Computed values

Crystal, Space group, Method, Remark, Result
AuAgMgCa, #216, r²SCAN, -, energy above hull 68 meV/atom; cohesive energy 2.99 eV/atom; states at Fermi level 0.42 per eV per atom; unenhanced Sommerfeld coefficient 4.00 mJ/(mol K²); density 7.28 g/cm³; formation energy with spin-orbit coupling -0.468 eV/atom
Au4VHf, #123, r²SCAN, -, energy above hull 8 meV/atom; cohesive energy 4.50 eV/atom; states at Fermi level 0.37 per eV per atom; unenhanced Sommerfeld coefficient 5.22 mJ/(mol K²); density 15.99 g/cm³; formation energy with spin-orbit coupling -0.410 eV/atom
Fe8Ti3Mg, #160, PBEsol+DMFT, -, electronic heat capacity coefficient γ 111.36 mJ/(mol K²)
CaBa2AsO6, #225, r²SCAN, -, energy above hull 111 meV/atom; cohesive energy 5.09 eV/atom; states at Fermi level 0.52 per eV per atom; unenhanced Sommerfeld coefficient 12.4 mJ/(mol K²); density 5.75 g/cm³
PbRe2O6, R-3m, r²SCAN, -, energy above hull 12 meV/atom; cohesive energy 5.51 eV/atom; states at Fermi level 0.26 per eV per atom; unenhanced Sommerfeld coefficient 5.58 mJ/(mol K²); density 9.56 g/cm³; formation energy with spin-orbit coupling -1.592 eV/atom
Ca3Zn2Ga, P-3m1, r²SCAN, -, energy above hull 34 meV/atom; cohesive energy 2.33 eV/atom; states at Fermi level 0.55 per eV per atom; unenhanced Sommerfeld coefficient 7.80 mJ/(mol K²); density 3.65 g/cm³
a-Se58Ga29Ge13, -, r2SCAN+rVV10, a learned potential made the glass, vibrational entropy at 300 K 4.62 k_B per atom; zero-point energy 28.0 meV/atom
TaNi2Te2, Pnma, PBEsol+DMFT at 600 K with a fixed double counting, -, "magnetic ions' share of the states at the poorer edge of the gap by DMFT, taken as 0 if there is no gap or a wide band sets it 0.00 %; electronic heat capacity coefficient by DMFT 6.65 mJ/(mol K²)"